First-principles data

## YRuZn in Imma
r2SCAN meta-GGA results
cell volume V (12 atoms): 214.4 Å³

## bcc Mo
DFT-LDA results
unit cell volume: 30.00 Å³
number of atoms in the cell: 2

## CdZn2HgSe2Te2 in Cmm2, #35
SevenNet-0+D3(BJ) (machine-learned potential) results
unit cell volume: 456.9 Å³
number of formula units Z: 2

## thallium zirconium sulfide TlZrS2 in R-3m, #166
DFT (PBEsol) results
conventional cell volume (hexagonal axes, Z = 3): 270.8 Å³
volume per atom: 22.57 Å³

## LiNiZn3 intermetallic in Cmcm, #63
r2SCAN meta-GGA results
volume of the unit cell (20 atoms): 250.4 Å³
volume per atom: 12.52 Å³

## Hg3GeF6 in R-3, #148
rev-vdW-DF2 results
conventional cell volume (hexagonal axes, 30 atoms): 519.3 Å³

## Be12SiB6 in Pmm2, #25
DFT (PBEsol) results
cell volume (Z = 1): 149.0 Å³

## molybdenum niobium nitride MoNb6N7 in R-3m, #166
DFT (PBEsol) results
unit-cell volume (hexagonal axes, 42 atoms): 436.9 Å³

## In2Ga2P3As in Cmm2, #35
MS1 results
unit cell volume: 381.4 Å³
number of formula units Z: 2

## braunite (Mn7SiO12)
r²SCANh results
cell volume (160 atoms): 1656 Å³
volume per atom: 10.35 Å³

## Ba3HfTiMnO9 in P3m1, #156
rMS-RPBEl results
volume of the unit cell: 198.2 Å³
number of atoms in the cell: 15

## W2SeO9 in Cmmm, #65
DFT (PBE) results
volume of the unit cell: 346.2 Å³
number of formula units Z: 2
volume per atom: 14.42 Å³

## strontium calcium fluoride SrCa2F6 in P-3m1, #164
DFT (PBEsol) results
unit cell volume (9 atoms): 127.4 Å³
volume per atom: 14.15 Å³

## stannite Cu2ZnGeTe4
r²SCAN+rVV10 results
conventional cell volume (16 atoms): 428.0 Å³
volume per atom: 26.75 Å³

## TaNbO4 in C2/m
r2SCAN meta-GGA results
cell volume V: 325.2 Å³
number of formula units Z: 4

## InTa3B8 in P6/mmm
DFT (PBEsol) results
cell volume V (Z = 1): 121.0 Å³

## AsTeS2 in P1, #1
r²SCAN+rVV10 results
unit cell volume (8 atoms): 232.7 Å³

## Pd2Cu intermetallic in I4/mmm, #139
DFT-LDA results
volume of the conventional unit cell (Z = 2): 78.90 Å³

## BiSbSeTe2 in R3m, #160
PBE+D3(BJ) results
cell volume (hexagonal axes, 15 atoms): 457.8 Å³

## Ru2In3Pb intermetallic in Pmna, #53
r²SCAN+SOC results
unit cell volume: 259.2 Å³
number of formula units Z: 2
volume per atom: 21.60 Å³

## K2TiS3 in C2/c
r²SCAN+rVV10 results
unit-cell volume (24 atoms): 622.8 Å³

## Ti6RhPd in Pm-3
HSE06 hybrid DFT results
unit cell volume: 125.8 Å³
number of atoms in the cell: 8

## CrGe2 in P6222
HSE06 hybrid DFT results
volume of the unit cell: 120.2 Å³
number of formula units Z: 3

## CaCu2HfO4 in Pnnm
r2SCAN meta-GGA results
unit cell volume: 226.4 Å³
number of atoms in the cell: 16
volume per atom: 14.15 Å³